Simulation summary

r2SCAN+SOC gives YHfP2 (R-3m) a cell volume V (hexagonal axes) of 240.3 Å³ and a number of formula units Z of 3.

PET-OMAD-S (machine-learned potential) predicts that Zn4Al (C2/m) has a cell volume V of 146.3 Å³ and a number of atoms in the cell of 10.

AM05 gives ThGa2 (I41/amd) a cell volume V (Z = 4) of 258.2 Å³.

PET-OMat-S (machine-learned potential) predicts that CoNiF4 (Cmmm) has a cell volume V of 141.7 Å³ and a number of formula units Z of 2.

r2SCAN+rVV10 predicts that Lu3Cu3Sb4 (I-43d) has a cell volume V (40 atoms) of 830.0 Å³.

BLYP gives SnP2S6 (R3) (remark: it relaxed far from the starting structure) a cell volume V (hexagonal axes) of 1234 Å³ and a number of formula units Z of 3.

r2SCAN+rVV10 gives NaGe3N4 (Pbca) a cell volume V of 800.6 Å³, a number of formula units Z of 8 and a volume per atom of 12.51 Å³.

DFT (LDA) gives Li3ClI2 (Imm2) a cell volume V of 312.7 Å³ and a number of atoms in the cell of 12.

SevenNet-l3i5 (machine-learned potential) gives scheelite lutetium orthoniobate a cell volume V (24 atoms) of 291.8 Å³ and a volume per atom of 12.16 Å³.

DFT (r2SCAN) gives Co2SiO4 (Pnma) a cell volume V (Z = 4) of 292.3 Å³.

DFT (PBEsol) predicts that Gd3SbO3 (C2/m) (remark: not the ground state) has a cell volume V of 526.3 Å³ and a number of atoms in the cell of 28.

DFT (PBEsol) gives Y2InAlO6 (R3) a cell volume V (hexagonal axes) of 358.2 Å³ and a number of formula units Z of 3.